- CePrO2Te (I4mm): r2SCAN meta-GGA local magnetic moment on Ce excluding the Pr 4f moments 0.91 Bohr magnetons